formula & space group & theory & result \\
\hline
Ca2AtCl3 & C2/m & r²SCAN+rVV10 & field gradient Vzz (At) 13.4 ×10²¹ V/m²; field gradient's asymmetry (At) 0.87 \\
C12H8CuN10 & P21/c & r²SCAN+rVV10 & field gradient Vzz (Cu) -15.1 ×10²¹ V/m²; field gradient's asymmetry (Cu) 0.26; quadrupole coupling size (Cu) 80.3 MHz; highest NQR line (Cu) 40.6 MHz \\